[PBEsol+DMFT] Cu2Pd3Sr (P6/mmm), with the lattice vectors of SrPd3Au2: electronic specific heat coefficient = 4.914 mJ/(mol K²)
[PBEsol+DMFT] GaHfMo (P4/nmm): electronic specific heat coefficient = 2.517 mJ/(mol K²)